Compound; Symmetry; Method; Calculated energy gap for one spin direction [eV]
strontium cobaltate; Cmc21; hybrid DFT (HSE06); 2.00
Na3Mn2Br8; C2/m; hybrid DFT (HSE06); 4.45